According to r2SCAN meta-GGA, La2Pt4Zn5 (space group Fmmm, #69) has an ε2^inter(0.5 eV) of 99, an ε2^inter(0.75 eV) of 54, an ε2^inter(1 eV) of 30, an ε2^inter(1.25 eV) of 25, an ε2^inter(1.5 eV) of 23 and an ε2^inter(2 eV) of 13.
According to r2SCAN meta-GGA, SrPt2P (space group P6222, #180) has an unscreened plasma frequency of 2.58 eV, a root-mean-square Fermi velocity of 3.46 ×10⁵ m/s, an electrical resistivity times electron MFP of 27.8 ×10⁻¹⁶ Ω m², a minimum plasma energy ħω_p of 2.46 eV, a largest principal plasma frequency of 2.79 eV and a resistivity–mean free path product along the best axis of 25.6 ×10⁻¹⁶ Ω m².
At the HSE06 + spin-orbit coupling level, negative charge carriers (e⁻) in BaLaMgSbO6 (space group F-43m, #216) shows a Seebeck coefficient at 600 K and a carrier concentration of 1e+18 cm⁻³ of -605 uV/K, a Seebeck coefficient at 600 K and a carrier concentration of 1e+19 cm⁻³ of -409 uV/K, a Seebeck coefficient at 600 K and a carrier concentration of 1e+20 cm⁻³ of -223 uV/K and a Seebeck coefficient at 600 K and a carrier concentration of 1e+21 cm⁻³ of -62 uV/K.
At the r2SCAN meta-GGA level, SrPdIn3 (space group Pnma, #62) shows a 4d orbital population per Pd atom (occupied states) of 9.4, an occupied Pd 4d band center relative to the Fermi level of -3.30 eV, a 5s orbital population per In atom (occupied states) of 1.2, an occupied In 5s band center relative to the Fermi level of -5.42 eV, a 5p orbital population per In atom (occupied states) of 2.2 and an occupied In 5p band center relative to the Fermi level of -2.65 eV.